First-principles data

Within r2SCAN+rVV10, NaTlPbO2 (space group C2/m) is found to have a total magnetization per formula unit of 0.00 Bohr magnetons.
Mo1 Pt1 Se6 Zr1 (space group R3) was studied in PW91 (remark: another spin order may be lower), where its total spin moment per formula unit equals 2.00 μB.
Al1 Zn8 (space group R-3m) was studied in DFT (r2SCAN), where its total spin moment equals 0.00 μB/formula unit.
NbCo2Zn (space group Fm-3m) was studied in N12 (remark: other calculations of this phase find no net moment), where its net magnetic moment equals 0.91 μB/formula unit.
Within DFT-PBEsol, C4 Ru1 Sc3 (space group Immm) is found to have a magnetic moment of 0.00 μB/formula unit.
Within DFT (r2SCAN), TiNb2N4 (space group P63/mmc) is found to have a total spin moment of 0.00 μB per formula unit.
Within r2SCAN+U, Fe1 Ga2 O7 P1 (space group Cm) is found to have a net magnetic moment of 0.00 μB/formula unit.
Cr1 O6 Sn2 (space group P42/mnm) was studied in LAK, where its magnetic moment equals 2.00 μB per formula unit.
Within DFT-PBE, B2 Ni1 Ti3 (space group Amm2) is found to have a total magnetic moment per formula unit of 0.00 μB.
Cs2 F5 Ni1 (space group P4/mmm) was studied in HISS, where its net magnetic moment equals 0.00 μB per formula unit.
Within hybrid DFT (HSE06), Al2 Ge1 S1 (space group Pna21) is found to have a total spin moment per formula unit of 0.00 μB.
Within r2SCAN+rVV10, Hf1 O1 S1 (space group R3m) is found to have a total spin moment of 0.00 μB/formula unit.
Within r2SCAN+U, O6 Pu1 Ta1 (space group C2/m) is found to have a magnetic moment of 0.00 μB per formula unit.
Within DFT (r2SCAN), NaAg2Mg2Ga3S8 (space group P2) is found to have a net moment per formula unit of 0.00 μB.
LaHoSiO4Te (space group Pbcm) was studied in DFT (r2SCAN) (remark: 4f moments left out), where its total magnetic moment equals 0.00 μB/formula unit.
Np1 O3 Ra1 (space group Imma) was studied in DFT (r2SCAN), where its magnetic moment equals 0.00 μB/formula unit.